Within r2SCAN+rVV10, Ag₂MgSiTe₄ in I-42m, No. 121 is found to have a root-mean-square displacement of Ag along one axis at 298 K of 0.187 Å, a root-mean-square displacement of Mg along one axis at 298 K of 0.154 Å, a root-mean-square displacement of Si along one axis at 298 K of 0.116 Å and a root-mean-square displacement of Te along one axis at 298 K of 0.138 Å.

Within r2SCAN+rVV10, K₂ReI₆ in P2₁/c, No. 14 is found to have a root-mean-square displacement of K along one axis at 298 K of 0.216 Å, a root-mean-square displacement of Re along one axis at 298 K of 0.148 Å and a root-mean-square displacement of I along one axis at 298 K of 0.178 Å.

Within r²SCAN, Na₂Cu₂ZrS₄ in C2/m, No. 12 is found to have a root-mean-square displacement of Na along one axis at 298 K of 0.154 Å, a root-mean-square displacement of Cu along one axis at 298 K of 0.120 Å, a root-mean-square displacement of Zr along one axis at 298 K of 0.092 Å and a root-mean-square displacement of S along one axis at 298 K of 0.095 Å.

Within r²SCAN, Mg2ZnSb2 in Ibam is found to have a root-mean-square displacement of Mg along one axis at 298 K of 0.144 Å, a root-mean-square displacement of Zn along one axis at 298 K of 0.142 Å and a root-mean-square displacement of Sb along one axis at 298 K of 0.124 Å.

Within r²SCAN, K₃NaMo₂O₈ in C2/c, No. 15 is found to have a root-mean-square displacement of K along one axis at 298 K of 0.157 Å, a root-mean-square displacement of Na along one axis at 298 K of 0.126 Å, a root-mean-square displacement of Mo along one axis at 298 K of 0.112 Å and a root-mean-square displacement of O along one axis at 298 K of 0.173 Å.

Within r2SCAN+U, Mo₂O₃ in R-3c, No. 167 is found to have a root-mean-square displacement of Mo along one axis at 298 K of 0.059 Å and a root-mean-square displacement of O along one axis at 298 K of 0.073 Å.

Within r2SCAN+U, FeTa₂O₆ in P4₂/mnm, No. 136 is found to have a root-mean-square displacement of Fe along one axis at 298 K of 0.074 Å, a root-mean-square displacement of Ta along one axis at 298 K of 0.070 Å and a root-mean-square displacement of O along one axis at 298 K of 0.077 Å.

Sc₅Ti₃N₈ in R-3m, No. 166 was studied in r²SCAN, where its root-mean-square displacement of Sc along one axis at 298 K equals 0.053 Å, its root-mean-square displacement of Ti along one axis at 298 K equals 0.059 Å and its root-mean-square displacement of N along one axis at 298 K equals 0.059 Å.

MnN4H8Cl2 in C2/m was studied in r2SCAN+rVV10, where its root-mean-square displacement of Mn along one axis at 298 K equals 0.131 Å, its root-mean-square displacement of N along one axis at 298 K equals 0.136 Å, its root-mean-square displacement of H along one axis at 298 K equals 0.209 Å and its root-mean-square displacement of Cl along one axis at 298 K equals 0.138 Å.

Within r²SCAN, CaAs₂O₆ in P-31m, No. 162 is found to have a root-mean-square displacement of Ca along one axis at 298 K of 0.079 Å, a root-mean-square displacement of As along one axis at 298 K of 0.058 Å and a root-mean-square displacement of O along one axis at 298 K of 0.074 Å.

Within r²SCAN, Ca2Ag3RuO6 in C2/m is found to have a root-mean-square displacement of Ag along one axis at 298 K of 0.128 Å, a root-mean-square displacement of Ca along one axis at 298 K of 0.096 Å, a root-mean-square displacement of Ru along one axis at 298 K of 0.069 Å and a root-mean-square displacement of O along one axis at 298 K of 0.090 Å.

GeSb₂Se₄ in R3m, No. 160 was studied in r2SCAN+rVV10, where its root-mean-square displacement of Ge along one axis at 298 K equals 0.120 Å, its root-mean-square displacement of Sb along one axis at 298 K equals 0.124 Å and its root-mean-square displacement of Se along one axis at 298 K equals 0.111 Å.

Ca2GeB2O7 in P-421m was studied in r²SCAN, where its root-mean-square displacement of Ca along one axis at 298 K equals 0.074 Å, its root-mean-square displacement of Ge along one axis at 298 K equals 0.057 Å, its root-mean-square displacement of B along one axis at 298 K equals 0.067 Å and its root-mean-square displacement of O along one axis at 298 K equals 0.074 Å.

LiMgAl3H12 in P21/c was studied in r²SCAN, where its root-mean-square displacement of Li along one axis at 298 K equals 0.177 Å, its root-mean-square displacement of Mg along one axis at 298 K equals 0.142 Å, its root-mean-square displacement of Al along one axis at 298 K equals 0.148 Å and its root-mean-square displacement of H along one axis at 298 K equals 0.228 Å.

Mg₆GaO₈ in Fm-3m, No. 225 was studied in r²SCAN, where its root-mean-square displacement of Mg along one axis at 298 K equals 0.069 Å, its root-mean-square displacement of Ga along one axis at 298 K equals 0.059 Å and its root-mean-square displacement of O along one axis at 298 K equals 0.067 Å.

Within r²SCAN, Nd₃Si₂O₈Cl in C2/c, No. 15 is found to have a root-mean-square displacement of Nd along one axis at 298 K of 0.072 Å, a root-mean-square displacement of Si along one axis at 298 K of 0.066 Å, a root-mean-square displacement of O along one axis at 298 K of 0.086 Å and a root-mean-square displacement of Cl along one axis at 298 K of 0.160 Å.

Within r²SCAN, Ag₆MnGeS₈ in F-43m, No. 216 is found to have a root-mean-square displacement of Ag along one axis at 298 K of 0.185 Å, a root-mean-square displacement of Mn along one axis at 298 K of 0.127 Å, a root-mean-square displacement of Ge along one axis at 298 K of 0.112 Å and a root-mean-square displacement of S along one axis at 298 K of 0.141 Å.

Within r²SCAN, Y₃ScO₆ in Cmc2₁, No. 36 is found to have a root-mean-square displacement of Y along one axis at 298 K of 0.067 Å, a root-mean-square displacement of Sc along one axis at 298 K of 0.069 Å and a root-mean-square displacement of O along one axis at 298 K of 0.080 Å.

AgPd₂(PO₄)₂ in Fddd, No. 70 was studied in r²SCAN, where its root-mean-square displacement of Ag along one axis at 298 K equals 0.090 Å, its root-mean-square displacement of Pd along one axis at 298 K equals 0.074 Å, its root-mean-square displacement of P along one axis at 298 K equals 0.069 Å and its root-mean-square displacement of O along one axis at 298 K equals 0.095 Å.

Within r²SCAN, orthorhombic CuTa2O6 in Pmmm is found to have a root-mean-square displacement of Cu along one axis at 298 K of 0.069 Å, a root-mean-square displacement of Ta along one axis at 298 K of 0.064 Å and a root-mean-square displacement of O along one axis at 298 K of 0.076 Å.

Within r²SCAN, HoCoSi2 in Cmcm is found to have a root-mean-square displacement of Ho along one axis at 298 K of 0.072 Å, a root-mean-square displacement of Co along one axis at 298 K of 0.076 Å and a root-mean-square displacement of Si along one axis at 298 K of 0.079 Å.

Ba3In2O5Se in P4/mmm was studied in r²SCAN, where its root-mean-square displacement of Ba along one axis at 298 K equals 0.103 Å, its root-mean-square displacement of In along one axis at 298 K equals 0.075 Å, its root-mean-square displacement of O along one axis at 298 K equals 0.135 Å and its root-mean-square displacement of Se along one axis at 298 K equals 0.120 Å.

Within r²SCAN, La2BiCuS5 in Pnma is found to have a root-mean-square displacement of La along one axis at 298 K of 0.090 Å, a root-mean-square displacement of Bi along one axis at 298 K of 0.098 Å, a root-mean-square displacement of Cu along one axis at 298 K of 0.144 Å and a root-mean-square displacement of S along one axis at 298 K of 0.097 Å.

Within r²SCAN, Hf4TiC5 in I4/m is found to have a root-mean-square displacement of Hf along one axis at 298 K of 0.046 Å, a root-mean-square displacement of Ti along one axis at 298 K of 0.057 Å and a root-mean-square displacement of C along one axis at 298 K of 0.059 Å.

Pr₂Mn₂O₃Se₂ in I4/mmm, No. 139 was studied in r²SCAN, where its root-mean-square displacement of Pr along one axis at 298 K equals 0.079 Å, its root-mean-square displacement of Mn along one axis at 298 K equals 0.125 Å, its root-mean-square displacement of O along one axis at 298 K equals 0.111 Å and its root-mean-square displacement of Se along one axis at 298 K equals 0.098 Å.

Within r²SCAN, elpasolite Cs₂NaScF₆ is found to have a root-mean-square displacement of Cs along one axis at 298 K of 0.116 Å, a root-mean-square displacement of Na along one axis at 298 K of 0.124 Å, a root-mean-square displacement of Sc along one axis at 298 K of 0.093 Å and a root-mean-square displacement of F along one axis at 298 K of 0.126 Å.

Rb₂TiO₃ in Cmce, No. 64 was studied in r²SCAN, where its root-mean-square displacement of Rb along one axis at 298 K equals 0.136 Å, its root-mean-square displacement of Ti along one axis at 298 K equals 0.096 Å and its root-mean-square displacement of O along one axis at 298 K equals 0.135 Å.

Al10Ge2O19 in Cmc21 was studied in r²SCAN, where its root-mean-square displacement of Al along one axis at 298 K equals 0.064 Å, its root-mean-square displacement of Ge along one axis at 298 K equals 0.061 Å and its root-mean-square displacement of O along one axis at 298 K equals 0.076 Å.

Within r²SCAN, SrPdP in P63/mmc is found to have a root-mean-square displacement of Sr along one axis at 298 K of 0.095 Å, a root-mean-square displacement of Pd along one axis at 298 K of 0.094 Å and a root-mean-square displacement of P along one axis at 298 K of 0.099 Å.

Within r²SCAN, VCo2Ni in R-3m is found to have a root-mean-square displacement of V along one axis at 298 K of 0.063 Å, a root-mean-square displacement of Co along one axis at 298 K of 0.060 Å and a root-mean-square displacement of Ni along one axis at 298 K of 0.064 Å.

Within r²SCAN, Cs₂Cu₃TiF₁₂ in P2₁/c, No. 14 is found to have a root-mean-square displacement of Cs along one axis at 298 K of 0.171 Å, a root-mean-square displacement of Cu along one axis at 298 K of 0.103 Å, a root-mean-square displacement of Ti along one axis at 298 K of 0.106 Å and a root-mean-square displacement of F along one axis at 298 K of 0.152 Å.

Within r²SCAN, RbZn(HSeO₃)₂Br in P2/c, No. 13 is found to have a root-mean-square displacement of Rb along one axis at 298 K of 0.149 Å, a root-mean-square displacement of Zn along one axis at 298 K of 0.122 Å, a root-mean-square displacement of H along one axis at 298 K of 0.182 Å, a root-mean-square displacement of Se along one axis at 298 K of 0.120 Å, a root-mean-square displacement of Br along one axis at 298 K of 0.152 Å and a root-mean-square displacement of O along one axis at 298 K of 0.142 Å.